According to r2SCAN meta-GGA, NbMo₆ in R3̄m, #166 has a density of states within about 0.2 eV of the Fermi level of 0.488 states/eV per atom.
At the vdW-DF-cx level, Sn₂S₂SeTe in P3m1, #156 (uniaxial strain ∥ [11̄00]: -0.5%) shows a density of states within about 0.2 eV of the Fermi level of 0.249 states/eV per atom, an energy relative to the unstrained cell of 0.141 meV/atom and a uniaxial stress, positive in tension of -0.302 GPa.
According to HSE06 hybrid DFT, PbMn₂S₆ in P3̄1m, #162 (remark: not the ground state) has a density of states within about 0.2 eV of the Fermi level of 0.275 states/eV per atom, a spin polarisation near the Fermi level of 63.51 % and a largest spin moment on one atom of 3.502 μB.
At the r2SCAN meta-GGA level, Ni3AgSn2Sb in Cm (at 4 GPa) shows a density of states within about 0.2 eV of the Fermi level of 0.408 states/eV per atom.
According to r2SCAN meta-GGA, Fe₃Al in I4/mmm, #139 has a density of states within about 0.2 eV of the Fermi level of 0.767 states/eV per atom, a spin polarisation near the Fermi level of -50.18 % and a largest spin moment on one atom of 2.553 μB. Experimentally, Fe3Al (ordered bcc, Fm-3m) has an ordered moment of 2.14 μB (for Fe, Fe site with eight Fe neighbours).
According to HSE12+SOC, MoNb₃C₂N₂ in P3m1, #156 has a density of states within about 0.2 eV of the Fermi level of 0.170 states/eV per atom.
According to rev-vdW-DF2, RePtS₂Se₂ in Cm, #8 (at the lattice parameters of TaPtS₂Se₂) has a density of states within about 0.2 eV of the Fermi level of 0.664 states/eV per atom.
According to optB86b-vdW, V₇Ru in I4/mmm, #139 has a density of states within about 0.2 eV of the Fermi level of 1.114 states/eV per atom.
According to v2-sregTM, KSmSe2 in R-3m has a density of states within about 0.2 eV of the Fermi level of 1.058 states/eV per atom, a mean Fermi velocity of 0.638 10⁵ m/s, a spin polarisation near the Fermi level of 99.98 % and a largest spin moment on one atom of 5.072 μB.
According to HSE06 hybrid DFT, NbMo(100) in P4/nmm, #129 (thickness t = 6.8 Å) has a density of states within about 0.2 eV of the Fermi level of 0.819 states/eV per atom.
According to MGGAC, Sc₃S₂ in R3̄m, #166 (biaxial ε∥ = -1.5%, (101̄0) plane) has a density of states within about 0.2 eV of the Fermi level of 0.745 states/eV per atom.
According to DFT (PBEsol), TiInSeS in R3m, #160 (at the lattice parameters of ZrInSeS) has a density of states within about 0.2 eV of the Fermi level of 0.715 states/eV per atom, a mean Fermi velocity of 2.932 10⁵ m/s, a Drude plasma energy (mean over directions) of 3.086 eV, a Drude plasma energy (in the basal plane) of 3.573 eV, a Drude plasma energy (along c) of 1.745 eV and a resistivity times mean free path, ρλ (mean over directions) of 18.72 10⁻¹⁶ Ω m².